DFT results

compound, space group, functional, remark, result
monoclinic At2Br3Tl5, #12, r2SCAN+rVV10, -, unit cell volume 783.0 Å³; number of formula units Z 2
wurtz-stannite Ag2HgGeS4, Pmn21, DFT-r2SCAN, -, unit cell volume (Z = 2) 370.2 Å³
tetragonal AgGa2Se4, #111, r2SCAN+rVV10, -, unit cell volume (Z = 1) 174.2 Å³
orthorhombic FeO6Si2Sr, #40, r2SCAN+U, -, unit cell volume 574.4 Å³; number of atoms in the cell 40
tetragonal GdIn2Ni9, #127, PBE+U, -, unit cell volume 328.6 Å³; number of formula units Z 2; volume per atom 13.69 Å³
orthorhombic Ga4IrPtSr2, #38, PET-MAD-S 1.6 (machine-learned potential), -, unit cell volume (Z = 2) 347.1 Å³; volume per atom 21.69 Å³
monoclinic O6Sr2WZn, #12, DFT-r2SCAN, -, unit cell volume 249.8 Å³; number of atoms in the cell 20
rhombohedral B5Ti3Zn2, #166, DFT-PBE, -, unit cell volume (hexagonal axes) 636.6 Å³; number of formula units Z 6
tetragonal Hf2Te, #129, r2SCAN+rVV10, -, unit cell volume 146.4 Å³; number of atoms in the cell 6; volume per atom 24.40 Å³
orthorhombic N3Zr4, #65, DFT-PBEsol, -, unit cell volume 189.6 Å³; number of formula units Z 2
LuYO3, P2/m, GAM, -, unit cell volume (Z = 2) 137.9 Å³; volume per atom 13.79 Å³
α-MnAs, P63/mmc, DFT-r2SCAN, -, unit cell volume 69.52 Å³; number of formula units Z 2
Nb2O5, Cmcm, DFT-HSE06, -, unit cell volume (Z = 4) 392.3 Å³; volume per atom 14.01 Å³
Li2In3, P4/nmm, DFT-r2SCAN, -, unit cell volume (Z = 4) 420.4 Å³; volume per atom 21.02 Å³
hexagonal Cr6Ge6Ti, #191, DFT-r2SCAN, -, unit cell volume 175.5 Å³; number of atoms in the cell 13
orthorhombic BCo2CrSb, #63, DFT-PBE, -, unit cell volume 252.0 Å³; number of formula units Z 4
monoclinic Cd5S3Se3Zn, #6, DFT-PBEsol, -, unit cell volume 305.4 Å³; number of formula units Z 1; volume per atom 25.45 Å³
tetragonal MgO2Zn, #115, DFT-HSE06, -, unit cell volume (8 atoms) 95.12 Å³
Hf2NbAl, P4/mmm, SCAN+rVV10, -, unit cell volume 75.04 Å³; number of atoms in the cell 4
monoclinic N4Ru3Zr, #12, PET-MAD-S 1.6 (machine-learned potential), -, unit cell volume 163.0 Å³; number of atoms in the cell 16
HgCdSSe, Pmm2, DFT-PBEsol, -, unit cell volume 107.4 Å³; number of atoms in the cell 4
TaIrPtAl, R3m, DFT-r2SCAN, doubtful: it relaxed to a cell whose proportions differ from the given one's by over 8%, unit cell volume (hexagonal axes) 188.4 Å³; number of atoms in the cell 12
trigonal CdF6SrZn, #149, SevenNet-0 (machine-learned potential), -, unit cell volume 144.1 Å³; number of formula units Z 1
KNaCu2Se2, P-3m1, DFT-r2SCAN, -, unit cell volume 131.4 Å³; number of formula units Z 1